[PBEsol] ZrPb3O8 (C222): conventional cell volume = 376.1 Å³, number of formula units Z = 2
[r2SCAN+D3(BJ)] ordered ZrSe0.5S1.5 (No. 6): cell volume V (6 atoms) = 140.9 Å³
[BEEF-vdW] InGeGaSe3 (No. 42): cell volume V (24 atoms) = 598.7 Å³, volume per atom = 24.94 Å³
[r2SCAN] HfZrCu (No. 129): cell volume = 113.5 Å³, number of atoms in the cell = 6
[MACE-MPA-0 (machine-learned potential)] Sn2SSe3 (No. 5): conventional cell volume = 761.0 Å³, number of formula units Z = 4
[PBEsol] V2MoRu (P4/mmm): volume of the conventional unit cell = 54.07 Å³, number of formula units Z = 1, volume per atom = 13.52 Å³
[HSE06+D3] NaInS2 (No. 166): volume of the conventional unit cell (hexagonal axes) = 237.7 Å³, number of atoms in the cell = 12
[PET-OMAD-S (machine-learned potential)] AlPS2Se2 (No. 1): unit cell volume = 142.8 Å³, number of formula units Z = 1, volume per atom = 23.80 Å³
[SevenNet-0 (machine-learned potential)] Al3BN4 (No. 156): unit cell volume = 76.12 Å³, number of atoms in the cell = 8
[r2SCAN] Zr2InMg (No. 123): cell volume (Z = 1) = 88.93 Å³
[PBEsol] RbKBa5Sr (No. 38): conventional cell volume = 990.6 Å³, number of atoms in the cell = 16, volume per atom = 61.91 Å³
[PBEsol] ferruccite (NaBF4): unit cell volume = 291.9 Å³, number of formula units Z = 4
[r2SCAN] MgCo6Si4Ge2 (No. 156): volume of the conventional unit cell = 155.8 Å³, number of formula units Z = 1, volume per atom = 11.98 Å³
[MACE-MPA-0 (machine-learned potential)] Ag3AuSn4Sb4 (P-43m): unit cell volume (12 atoms) = 327.0 Å³, volume per atom = 27.25 Å³
[MACE-MPA-0 (machine-learned potential)] CoNiSi4 (No. 123): unit cell volume = 78.82 Å³, number of formula units Z = 1
[r2SCAN] Y3Ag2Al7 (No. 166): conventional cell volume (hexagonal axes, Z = 3) = 696.6 Å³
[rVV10] NOCl (No. 62): cell volume V = 213.4 Å³, number of formula units Z = 4, volume per atom = 17.78 Å³
[PBE] GaIn2SbAs2 (No. 119): conventional cell volume (Z = 2) = 356.8 Å³
[r2SCAN] SrInSnH (No. 156): unit cell volume (4 atoms) = 99.25 Å³
[B3LYP] barite-type SrSO4: volume of the conventional unit cell (24 atoms) = 322.1 Å³
[PBEsol] Fe3CoPdMn (No. 156): cell volume V (Z = 1) = 71.61 Å³
[PBE] SnSi4C5 (R3m): cell volume V (hexagonal axes) = 348.4 Å³, number of formula units Z = 3
[r2SCAN+rVV10] C2H6KN4O4P (No. 43): cell volume = 1405 Å³, number of formula units Z = 8, volume per atom = 9.760 Å³
[HSE06] CoSc2VN4 (No. 2): cell volume (16 atoms) = 161.8 Å³
[PET-OMAD-S (machine-learned potential)] PtZn5 (P2/m): unit cell volume = 82.86 Å³, number of atoms in the cell = 6, volume per atom = 13.81 Å³
[PBEsol] corundum-type Ti2O3: volume of the unit cell (hexagonal axes) = 307.0 Å³, number of formula units Z = 6, volume per atom = 10.23 Å³
[PBE] Pb6SSe5 (No. 8): cell volume (Z = 2) = 863.4 Å³
[PBE] SnO2 (No. 154): volume of the unit cell (9 atoms) = 164.9 Å³, volume per atom = 18.32 Å³
[PET-OMat-S (machine-learned potential)] ThWB4 (No. 65): cell volume V (Z = 4) = 274.2 Å³
[r2SCAN] YFe5P3 (No. 62): cell volume V = 479.2 Å³, number of formula units Z = 4
[PBEsol] LaPt2Zn2 (No. 139): conventional cell volume (Z = 2) = 189.1 Å³
[LDA] Na2TeF6 (No. 163): unit cell volume = 248.6 Å³, number of atoms in the cell = 18